Computed values

Crystal & Symmetry & Theory & Result \\
\hline
Cu2InGaS4 & I-42m & r²SCAN & magnitude of the In quadrupole coupling constant 64.6 MHz; max. NQR freq. (In) 10.8 MHz; principal component of the electric field gradient at the gallium site -0.62 ×10²¹ V/m²; asymmetry parameter of the electric field gradient at Ga 0.00; magnitude of the Ga quadrupole coupling constant 2.56 MHz; max. NQR freq. (Ga) 1.28 MHz \\
orthorhombic SrAu10Ge2 & Fmmm, #69 & r²SCAN & magnitude of the Ge quadrupole coupling constant 19.0 MHz; max. NQR freq. (Ge) 2.95 MHz \\
CaCo2Ga & Pmma & r²SCAN & magnitude of the Ga quadrupole coupling constant 23.9 MHz; max. NQR freq. (Ga) 12.2 MHz \\
GeOSe & C2 & r2SCAN+rVV10 & magnitude of the O quadrupole coupling constant 7.29 MHz; max. NQR freq. (O) 2.10 MHz; principal component of the electric field gradient at the selenium site -44.1 ×10²¹ V/m²; asymmetry parameter of the electric field gradient at Se 0.40 \\
monoclinic Ba2SrLaSe4 & P2/m, #10 & r2SCAN+rVV10 & magnitude of the La quadrupole coupling constant 9.10 MHz; max. NQR freq. (La) 1.94 MHz \\
BaLa2ZnO5 & I4/mcm & r²SCAN & magnitude of the La quadrupole coupling constant 36.8 MHz; max. NQR freq. (La) 7.84 MHz; principal component of the electric field gradient at the zinc site -5.38 ×10²¹ V/m²; asymmetry parameter of the electric field gradient at Zn 0.00; magnitude of the Zn quadrupole coupling constant 15.9 MHz; max. NQR freq. (Zn) 4.76 MHz \\
orthorhombic TaMoO4 & Cmmm, #65 & r2SCAN+U & magnitude of the Mo quadrupole coupling constant 2.60 MHz; max. NQR freq. (Mo) 0.778 MHz \\
orthorhombic SrSbAs & Cmm2, #35 & r2SCAN+rVV10 & magnitude of the As quadrupole coupling constant 188 MHz; max. NQR freq. (As) 99.5 MHz \\